Simulation summary

PBEsol+DMFT predicts that Cr2CN (P-6m2) has a Sommerfeld coefficient γ of 6.500 mJ/(mol K²).

PBEsol+DMFT gives a (110)-oriented surface of Cr4W (I4/m) (4.6 Å slab) a Sommerfeld coefficient γ of 20.745 mJ/(mol K²).

PBEsol+DMFT gives Ga3Co6Nb2Ti (Immm) a Sommerfeld coefficient γ of 81.84 mJ/(mol K²).

PBEsol+DMFT predicts that NbTiBa2O6 (P4/mmm) has a Sommerfeld coefficient γ of 9.27 mJ/(mol K²).

PBEsol+DMFT gives PdPtGe (P63mc) a Sommerfeld coefficient γ of 2.211 mJ/(mol K²).

PBEsol+DMFT predicts that the (100) surface of Mo2CoNi (I4/mmm) (3.7 Å film) has a Sommerfeld coefficient γ of 11.428 mJ/(mol K²).

PBEsol+DMFT predicts that Ru has a Sommerfeld coefficient γ of 2.185 mJ/(mol K²). Experiment gives Ru (P63/mmc) a Sommerfeld coefficient of 2.8 mJ/(mol K²) (A3).

PBEsol+DMFT gives Ni2La3C6 (I4/mmm) a Sommerfeld coefficient γ of 21.21 mJ/(mol K²).

PBEsol+DMFT predicts that Al5CoRh4 (P4/mmm) has a Sommerfeld coefficient γ of 7.67 mJ/(mol K²).

PBEsol+DMFT predicts that Y3CuSe6 (P-1) has a Sommerfeld coefficient γ of 6.14 mJ/(mol K²).

PBEsol+DMFT gives Ti5Sc (P-62m) a Sommerfeld coefficient γ of 17.148 mJ/(mol K²).

PBEsol+DMFT gives V12GeAs3 (Fm-3) a Sommerfeld coefficient γ of 34.91 mJ/(mol K²).